Simulation summary

Compound & Symmetry & Method & Result \\
\hline
ordered Hf$_{1.5}$Zr$_{0.5}$Al & Fmm2 & DFT-r2SCAN & Al–Al nearest-neighbor distance 2.64 Å; closest Hf–Al contact distance 2.90 Å; closest Hf–Zr contact distance 2.90 Å \\
CeSbBr$_6$ & C2/m & r2SCAN+rVV10 & closest Sb–Br contact distance 2.79 Å; closest Ce–Br contact distance 2.89 Å \\
CsMo$_3$Br$_3$Cl$_4$ & P$\bar{3}$1c & r2SCAN+U+rVV10 & closest Mo–Cl contact distance 2.48 Å; closest Mo–Br contact distance 2.58 Å; closest Cs–Br contact distance 3.55 Å; closest Cs–Cl contact distance 3.76 Å \\
DyRh3B & Pm-3m & DFT-r2SCAN & closest Rh–B contact distance 2.08 Å; closest Dy–Rh contact distance 2.95 Å \\
RbLa2NbO6 & C2/m & DFT-r2SCAN & closest Nb–O contact distance 1.83 Å; closest La–O contact distance 2.36 Å; closest Rb–O contact distance 2.71 Å \\
Tl$_3$Mn$_3$VS$_8$ & R$\bar{3}$m & DFT-r2SCAN & closest Mn–S contact distance 2.43 Å; closest V–S contact distance 2.43 Å; closest Tl–S contact distance 3.12 Å \\
C$_5$H$_6$BiCl$_4$N & Cc & r2SCAN+rVV10 & closest N–H contact distance 1.02 Å; closest H–C contact distance 1.08 Å; closest H–Cl contact distance 2.44 Å; closest Bi–Cl contact distance 2.54 Å \\
Y$_2$WC$_2$ & P4$_2$/mnm & DFT-r2SCAN & closest W–C contact distance 2.09 Å; closest Y–C contact distance 2.43 Å \\
TiVNi$_6$ & P$\bar{6}$m2 & DFT-r2SCAN & Ni–Ni nearest-neighbor distance 2.43 Å; closest Ti–Ni contact distance 2.50 Å; closest V–Ni contact distance 2.50 Å \\
Ni4InSi & Pmc21 & DFT-r2SCAN & closest Ni–Si contact distance 2.26 Å; closest Ni–In contact distance 2.53 Å \\
KSrPuO4 & Cm & DFT-r2SCAN & closest Pu–O contact distance 1.97 Å; closest Sr–O contact distance 2.45 Å; closest K–O contact distance 2.52 Å \\
NiBi$_2$ & P$\bar{3}$m1 & r2SCAN+rVV10 & closest Ni–Bi contact distance 2.63 Å \\
Sc$_2$Ni$_2$Au & P4/mbm & DFT-r2SCAN & Ni–Ni nearest-neighbor distance 2.41 Å; closest Sc–Ni contact distance 2.59 Å; closest Ni–Au contact distance 2.74 Å \\
Rb$_3$NpO$_4$ & P2/c & DFT-r2SCAN & closest Np–O contact distance 2.05 Å; closest Rb–O contact distance 2.71 Å \\
NaGdGe$_2$O$_6$ & C2/c & DFT-r2SCAN & closest Ge–O contact distance 1.72 Å; closest Gd–O contact distance 2.20 Å; closest Na–O contact distance 2.41 Å \\
Ga2UBr8 & C2/m & r2SCAN+rVV10 & closest Ga–Br contact distance 2.30 Å; closest U–Br contact distance 2.67 Å \\
L21 Ni$_2$VAl & - & DFT-r2SCAN & closest Ni–Al contact distance 2.49 Å; closest Ni–V contact distance 2.49 Å \\
Mg3SnBr8 & R-3m & r2SCAN+rVV10 & closest Mg–Br contact distance 2.69 Å; closest Sn–Br contact distance 2.92 Å \\
AgCmTe2 & P-421m & r2SCAN+rVV10 & closest Ag–Te contact distance 2.91 Å; shortest Cm–Te bond length 3.05 Å \\
La$_2$Ni$_3$PtGe$_4$ & P$\bar{4}$m2 & DFT-r2SCAN & closest Ni–Ge contact distance 2.41 Å; closest Pt–Ge contact distance 2.52 Å; closest La–Ge contact distance 3.19 Å \\
Sr$_2$CeInS$_5$ & Cmc2$_1$ & r2SCAN+rVV10 & closest In–S contact distance 2.41 Å; closest Ce–S contact distance 2.79 Å; closest Sr–S contact distance 3.04 Å \\
MnAu$_4$Zn & C2/m & DFT-r2SCAN & closest Au–Zn contact distance 2.74 Å; closest Mn–Au contact distance 2.74 Å \\
Tb$_7$MnI$_{12}$ & R$\bar{3}$ & r2SCAN+rVV10 & closest Tb–Mn contact distance 2.69 Å; closest Tb–I contact distance 3.04 Å \\
ErZnGa & P6$_3$mc & DFT-r2SCAN & closest Zn–Ga contact distance 2.57 Å; closest Er–Zn contact distance 2.92 Å \\